compound  space group  theory  reflection dip wavelength λ_dip [nm]  reflectivity at the dip [%]
AuCr2V3  P4/mmm, tetragonal  r2SCAN  600  54
Sr2RhP  R3m  r2SCAN+rVV10  580  40
SrMg4Ni  Pmma  r2SCAN  740  61
InIr4Te8  F-43m, cubic  r2SCAN+rVV10  570  36
Pt3Ta  P21/m, monoclinic  r2SCAN  560  51
MnS4V  C2/m, monoclinic  r2SCAN+rVV10  400  33
Al6Mg2Rh  P-3m1, trigonal  r2SCAN  570  62
AuPd3Zr8  P4/mmm, tetragonal  r2SCAN  480  58